Calculated properties

BaAuTl (space group P-62m) by GGA-PBE → unit-cell volume (9 atoms) 281.5 Å³